Calculated properties

Crystal	Theory	Mean electron work function [eV]	Spread of work function values [meV]	Average surface stress [N/m]
L1_2 phase of Pd3Au with Au richness equal to 1	VASP (PBEsol)	5.33	6	0.312